Computed values

Y-site Zn in Y$_2$Ti$_3$O$_9$ [Pnma] was studied in the study of a defect (r²SCAN, against HSE06's band edges), where its formation energy of the defect with the Fermi level at mid-gap, under growth conditions that favour it equals 0.80 eV.

A H interstitial in Mg$_4$As$_2$Te [R$\bar{3}$m] was studied in the study of a defect (r²SCAN, against HSE06's band edges), where its formation energy of the defect with the Fermi level at mid-gap, under growth conditions that favour it equals 1.83 eV.

Interstitial O in Cu2SiTe2Se [Cmc21] was studied in the study of a defect (r²SCAN, against HSE06's band edges), where its formation energy of the defect with the Fermi level at mid-gap, under growth conditions that favour it equals 1.99 eV and its formation energy of the interstitial with the Fermi level at midgap, referenced to the pure element equals -2.39 eV.

Within the study of a defect (r²SCAN, against HSE06's band edges), a Cd interstitial in CuHg$_2$AlSe$_4$ [I$\bar{4}$] is found to have a formation energy of the defect with the Fermi level at mid-gap, under growth conditions that favour it of 1.28 eV and a formation energy of the interstitial with the Fermi level at midgap, referenced to the pure element of 0.27 eV.